Computed values

compound, space group, case, functional, remark, result
La4CuN2, Cmcm, -, r2SCAN, -, principal component of the electric field gradient at the copper site 5.81 ×10²¹ V/m²; electric field gradient asymmetry η at the copper nucleus 0.80; Cu quadrupolar coupling constant C_Q (absolute value) 30.9 MHz; highest NQR transition frequency for Cu 17.0 MHz; principal component of the electric field gradient at the nitrogen site 1.17 ×10²¹ V/m²; electric field gradient asymmetry η at the nitrogen nucleus 0.22
EuCO2Cl, "C2/m, No. 12", 151Eu Mössbauer spectrum, r2SCAN, -, Eu isomer shift relative to EuF3 -12.2 mm/s; nuclear quadrupole coupling constant of europium -6.00 mm/s; principal component of the electric field gradient at the europium site -4.78 ×10²¹ V/m²; electric field gradient asymmetry η at the europium nucleus 0.48
Sr2ZnN2, "I4/mmm, No. 139", "lithium at the zinc position (Li_Zn), optimal growth conditions for forming the defect", r2SCAN with HSE06 band edges, -, midgap formation energy 1.00 eV
Co3Rh2Ir4, C2/m, -, r2SCAN, -, DOS(E_F) 0.97 per eV per atom
BaYZn2Ge2, -, "(11-20) film, about 8 Å thick (on the ordered crystal's own axes), with Hg for the outermost Zn", PBEsol, -, average nearest-neighbor distance 2.733 Å; thickness between the outermost atoms 7.366 Å; distance from a substituted site to the nearest host atom in the film 2.656 Å
Ta5MoMn4, "P4/mmm, No. 123", -, r2SCAN, -, Re(ε) at 633 nm 15; ε″(633 nm) 36
YVS3, "Pnma, No. 62", -, r2SCAN, -, one-dimensional r.m.s. amplitude of vibration of yttrium atoms at 0 K 0.042 Å; one-dimensional r.m.s. amplitude of vibration of vanadium atoms at 0 K 0.044 Å; one-dimensional r.m.s. amplitude of vibration of sulfur atoms at 0 K 0.050 Å
Sc2ReB6, Pbam, -, r2SCAN, -, distance between nearest boron atoms 1.73 Å; first-neighbor distance r(Re–B) 2.29 Å; first-neighbor distance r(Sc–B) 2.49 Å
Zr4In5Ga2, "P2/m, No. 10", -, r2SCAN, -, formation energy per atom -0.43 eV/atom
Y2RhPd, "Fm-3m, No. 225", -, r2SCAN, -, reflectivity at 450 nm 36 %; reflectivity at 550 nm 45 %; reflectivity at 633 nm 54 %; reflectivity at 650 nm 55 %
Zr3S2Se4, "R3, No. 146", -1% uniaxial deformation along [0001], GFN1-xTB (tight binding), doubtful: it relaxed to a cell whose proportions differ from the given one's by over 8%, lowest zone-centre optic mode frequency (negative when imaginary) 47.55 cm^-1
SrCaCdP2, Cmc21, -, r2SCAN, -, Debye temperature derived from elastic moduli 324.6 K
HfScIn, "P4/nmm, No. 129", -, r2SCAN+SOC, -, formation energy per atom -0.28 eV/atom
BaSr7Ti4Tc4O24, "P4/mmm, No. 123", -, r2SCAN, -, bulk elastic modulus 189 GPa
CsNaPo, "P4/nmm, No. 129", -, PET-MAD-S 1.6 (machine-learned potential), -, single-crystal elastic constant C44 6.09 GPa; isotropic Poisson ratio (VRH) 0.279; aggregate compressional wave velocity V_P 2.157 km/s; S-wave velocity of the polycrystalline material 1.194 km/s; Debye temperature derived from elastic moduli 113.5 K
TiAl3, "P6_3/mmc, No. 194", -, r2SCAN, -, elastic constant C11 228 GPa; elastic constant C12 69.7 GPa; elastic constant C13 60.3 GPa; elastic constant C33 192 GPa; elastic constant C44 75.1 GPa
TiZn2Ga, P4/mmm, -, r2SCAN, -, Zn quadrupolar coupling constant C_Q (absolute value) 13.2 MHz; highest NQR transition frequency for Zn 3.92 MHz; principal component of the electric field gradient at the gallium site 8.51 ×10²¹ V/m²; electric field gradient asymmetry η at the gallium nucleus 0.00; Ga quadrupolar coupling constant C_Q (absolute value) 35.2 MHz; highest NQR transition frequency for Ga 17.6 MHz
Ga8Al3, "C2/m, No. 12", -, r2SCAN, -, Im ε_inter at ħω = 3 eV 3.7; Im ε_inter at ħω = 5 eV 0.75
BeFeGe2O6, "C2/c, No. 15", -, r2SCAN+U shifted to the HSE06 gap, -, direct absorption edge (α = 1 μm⁻¹) 4.83 eV; theoretical absorption onset relative to the band gap 1.96 eV; direct absorption edge (α = 10 μm⁻¹) 5.66 eV; α at 589 nm (direct transitions only) 0.00 per μm; ideal solar conversion efficiency of a 0.5 micron thick PV cell without phonon-assisted absorption 0.2 %
NiCoCrO4, "P4_122, No. 91", -, r2SCAN+U, -, rigidity modulus 55.8 GPa; E-modulus 153 GPa; ν 0.38; ρ 5.50 g/cc; bulk modulus B 206 GPa; A_U 2.3
bronze-phase TiO2, -, "fluorine at the oxygen position (F_O), 4i, frac. coords. 0.13 0 0.5, growth conditions minimizing the defect's E_form", r2SCAN with HSE06 band edges, further charges may be stable, defect formation energy of the +1 charge state for E_F at the valence band edge -3.63 eV; defect formation energy of the 0 charge state for E_F at the valence band edge 0.22 eV
Hf2MoCr3, "R-3m, No. 166", -, optB88-vdW, -, formation energy per atom -0.10 eV/atom
Na5VCl8, "Cmmm, No. 65", -, r2SCAN+U+rVV10 shifted to the HSE06 gap, -, direct absorption edge (α = 1 μm⁻¹) 4.03 eV; theoretical absorption onset relative to the band gap 0.99 eV; direct absorption edge (α = 10 μm⁻¹) 4.11 eV; α at 589 nm (direct transitions only) 0.00 per μm; ideal solar conversion efficiency of a 0.5 micron thick PV cell without phonon-assisted absorption 0.1 %
molybdenite (MoS2), "P6_3/mmc, No. 194", iodine at the sulfur position (I_S), DD-RSH-CAM, -, "PL FWHM (300 K, hole capture, initial charge 0) 0.19 eV"
ScAg3Sb2, "P4/nmm, No. 129", -, r2SCAN+rVV10, -, V/N 20.6 Å^3/atom
AgVF6, "C2/m, No. 12", free holes, r2SCAN+SOC, "The undoped crystal's own electrons and holes change the coefficient by 10 μV/K or more up to 10¹⁹ per cm³ at 900 K, and the second set's often at heavier doping and lower temperature too. Those values hang on the gap, and on giving electrons and holes the same relaxation time. r2SCAN usually makes a gap too narrow. HSE06 gives these bands a gap of 2.10 eV", S at carrier concentration 1e+18 cm⁻³ and T = 300 K 694 μV/K; S at carrier concentration 1e+19 cm⁻³ and T = 300 K 496 μV/K; S at carrier concentration 1e+20 cm⁻³ and T = 300 K 302 μV/K; S at carrier concentration 1e+21 cm⁻³ and T = 300 K 136 μV/K
211 MAX phase Ti2AlC(10-11) slab, -, C termination above Al, r2SCAN, -, work function 4.53 eV
CaCuP2O7, P21/c, -, r2SCAN, -, elastic constant C46 -13.9 GPa
La2MnAgAs2O2, "P-4m2, No. 115", absolute temperature 300 K, r2SCAN, -, median heat-carrier speed in the least thermally conductive direction 1.9 km/s; median phonon scattering time for heat-carrying modes in the direction of poorest heat conduction 35 ps
Sr3SnTe4, "P4/mmm, No. 123", -, r2SCAN+rVV10, -, theoretical smallest same-k valence-to-conduction gap with SOC 0.85 eV
AlGeTe3, P-31m, electrons, HSE06+SOC, -, S at carrier concentration 1e+18 cm⁻³ and T = 300 K -459 μV/K; S at carrier concentration 1e+19 cm⁻³ and T = 300 K -282 μV/K; S at carrier concentration 1e+20 cm⁻³ and T = 300 K -171 μV/K; S at carrier concentration 1e+21 cm⁻³ and T = 300 K -59 μV/K
CrMn2Pt, "Fm-3m, No. 225", same cell size and shape as CrMn2Co, PBEsol, doubtful, single-crystal elastic constant C12 336.1 GPa; single-crystal elastic constant C44 150.6 GPa; max. atomic spin moment m_s 2.488 μ_B; isotropic Poisson ratio (VRH) 0.418